Calculated properties

| compound | space group | system | method | remark | result |
|---|---|---|---|---|---|
| dolomite-type B2BaO6Ti | - | negative charge carriers (e⁻) | r²SCAN+SOC | - | Seebeck coefficient (1e+18 cm⁻³ doping, 600 K) -730 μV K⁻¹; Seebeck coefficient (1e+19 cm⁻³ doping, 600 K) -532 μV K⁻¹; Seebeck coefficient (1e+20 cm⁻³ doping, 600 K) -334 μV K⁻¹; Seebeck coefficient (1e+21 cm⁻³ doping, 600 K) -146 μV K⁻¹ |
| AsLaO4 | I4_1/amd | - | MACE-MPA-0 (machine-learned potential) | - | G_Hill 35.59 GPa; Young's modulus (Voigt–Reuss–Hill average) 96.39 GPa; elastic stiffness constant C11 176.4 GPa; elastic stiffness constant C12 41.31 GPa; elastic stiffness constant C13 82.81 GPa; elastic stiffness constant C33 264.1 GPa |
| Au2GaInLa | P4/nmm | - | r2SCAN meta-GGA | - | volume-normalized absorption cross section of a small nanosphere in water (400–700 nm) 21 μm²/μm³; volume-normalized absorption cross section of a small nanosphere in water (700–1350 nm) 5.8 μm²/μm³ |
| Ge2IrTi2 | P4/mnc | - | DFT-LDA | doubtful: it includes the strain energy of another functional's geometry | E_f -0.69 eV per atom |
| C10H15As5Cu2FeI2 | P-1 | - | r²SCAN+rVV10 | - | nearest-neighbour C–H distance 1.09 Å; minimum C–C interatomic distance 1.43 Å; nearest-neighbour Fe–C distance 2.09 Å; minimum As–As interatomic distance 2.35 Å; nearest-neighbour Cu–As distance 2.42 Å; nearest-neighbour Cu–I distance 2.69 Å |
| Cd2K2O6Te | C2/m | - | r2SCAN meta-GGA | - | modulus of elasticity in shear 33.9 GPa; E-modulus 87.7 GPa; ν 0.30; mass per unit volume 5.06 g/cm³; modulus of hydrostatic compression 66.3 GPa; A_U 1.3 |
| CRuV2 | P6_3/mmc | - | anisotropic Eliashberg theory in r²SCAN | - | anisotropic Eliashberg T_c (r2SCAN) 5.7 K |
| C11H11N5O4 | P-1 | - | r²SCAN+rVV10 | - | mean atomic volume 9.2 A^3/atom |
| Au6Ba2La | P6/mmm | - | r2SCAN meta-GGA | - | Im ε_inter at ħω = 3 eV 5.6; Im ε_inter at ħω = 5 eV 6.2 |
| Cr2Hf | Fd-3m | (111) facet, terminated by half a plane of Cr over Hf | r2SCAN meta-GGA | - | surface energy 2.52 J m-2 |
| AuBiO3 | Pbcm | - | r²SCAN shifted to the HSE06 gap | - | theoretical absorption onset relative to the band gap 0.38 eV; photon energy hν at the 10 per micron onset of direct absorption 3.12 eV; direct absorption coefficient at 589 nm 0.00 per μm; limiting efficiency of a 0.5-micrometre-thick solar cell based on the direct absorption spectrum 12.7 % |
| BaCsF6In | Imma | - | HSE06 hybrid DFT | - | theoretical E_g (direct) 6.66 eV; theoretical SOC-corrected band gap 6.65 eV |
| Bi2Te3 | P-3m1 | electrons | r²SCAN+SOC | The undoped crystal's own electrons and holes change the coefficient by 10 μV/K or more up to 10¹⁸ per cm³ at 300 K, up to 10¹⁹ at 600 K and up to 10²⁰ at 900 K, and the second set's often at heavier doping and lower temperature too. Those values hang on the gap, and on giving electrons and holes the same relaxation time. r2SCAN usually makes a gap too narrow. HSE06 gives these bands a gap of 0.11 eV | Seebeck coefficient (1e+18 cm⁻³ doping, 300 K) -130 μV K⁻¹; Seebeck coefficient (1e+19 cm⁻³ doping, 300 K) -156 μV K⁻¹; Seebeck coefficient (1e+20 cm⁻³ doping, 300 K) -39 μV K⁻¹ |
| CaF4Pd | P2_1/c | - | r2SCAN meta-GGA | - | T_N 71 K; magnetic transition temperature from mean-field theory (MFT) 140 K; T_CW -143 K; bandwidth of the spin-wave dispersion 37 meV; speed of the fastest magnons 15 km s⁻¹; minimum spin-wave velocity 2.4 km s⁻¹ |
| hexagonal Co2Ge | P63/mmc | j: 0.0, double counting: fixed, bands: pbesol, kelvin: 600 | PBEsol+DMFT at 600 K with J = 0 eV and a fixed double counting | - | DMFT magnetic-ion character of the band-edge states (lesser of the two edge values, 0 if there is no gap or a broad band defines it) 0.00 % |
| ErH2(BH4) | Pmmn | - | r²SCAN+rVV10 | 4f moments left out | magnetic moment per atom 0.00 Bohr magnetons per atom |
| Al2GaZr | I4/mmm | - | r2SCAN meta-GGA | - | room-temperature resistivity 11.8 μΩ-cm |
| AgO8S2V | C2/m | - | r²SCAN+U | - | energy above hull (E_hull) 0.0 meV atom⁻¹; mass per unit volume 3.78 g/cm³ |
| CrHf2Zn | P4/mmm | - | SCAN | - | mean atomic volume 16.8 A^3/atom |
| C4H4Br2CuN8O6 | P2_1/c | - | HSE06 hybrid DFT | - | max abs(m) in Cu atomic spheres 0.75 μB |
| O4TiZn2 | Fd-3m | - | r2SCAN meta-GGA | - | minimum optical phonon frequency ω_min at the Γ point (imaginary modes negative) 107.6 cm⁻¹; mean phonon thermal conductivity κ_ph at a temperature of 300 K 9.609 W/(m·K); average lattice thermal conductivity of the isotopically pure crystal at 300 K 9.723 W/(m·K) |
| Ca5Ge3 | I4/mcm | Ge-site Al (9-fold site), substitution level 1/12 | HSE06 hybrid DFT | - | density of electronic states g(E) within roughly 0.4 eV on either side of the Fermi level 0.314 states/eV per atom |
| MgZnSe2 | Pmn21 | Al on Zn's site | HSE06 hybrid DFT | - | charge-state transition level (+/0) referenced to the VBM 2.97 eV; donor ionization energy (+/0) 0.04 eV |
| OSc2 | I4_1/amd | - | r2SCAN meta-GGA | - | E_f -2.14 eV per atom |
| AgCu2SbS4 | I-42m | N on S's site, in the growth that favours it most | r²SCAN with HSE06 band edges | - | ΔE_f(q = 0) with the Fermi energy at the VBM 3.82 eV; ΔE_f(q = -1) with the Fermi energy at the VBM 3.84 eV |
| CrCsTe2 | R3m | ε_biax = +1% in the (0001) plane | PBEsol+DMFT | - | highest long-lived on-site d-electron moment in the paramagnetic (PM) phase 3.416 μB; maximum instantaneous local moment of a d shell 3.610 μB |
| Fr2In4O7 | P-31m | - | r²SCAN shifted to the HSE06 gap | - | ordinary index n_o at 589 nm (E ⊥ c) 2.10; n (E ∥ c, λ = 589 nm) 2.07 |
| Ba3PbO4 | C2/m | - | r²SCAN shifted to the HSE06 gap | - | photon energy hν at the 1 per micron onset of direct absorption 4.00 eV; theoretical absorption onset relative to the band gap 0.90 eV; photon energy hν at the 10 per micron onset of direct absorption 4.12 eV; direct absorption coefficient at 589 nm 0.00 per μm; limiting efficiency of a 0.5-micrometre-thick solar cell based on the direct absorption spectrum 0.0 % |
| Au3CaSr | Cmcm | - | r2SCAN meta-GGA | - | DOS(E_F) (with SOC) 0.41 per eV per atom |
| CsDyCdTe3 | Cmcm | (011) surface, ending in Cd over Te, from the bulk band edges | HSE06 hybrid DFT | 4f levels left out | CBM depth below vacuum 2.84 eV |
| CsSnI3 | Pnma | on the r2SCAN+rVV10 structure | G₀W₀@PBE | it relaxed far from the starting structure | theoretical E_g (direct) 1.41 eV |
| F2MgSSr | P4mm | - | r2SCAN meta-GGA | without LO-TO splitting | highest phonon wavenumber at q = 0 (without LO–TO splitting) 386 cm⁻¹ |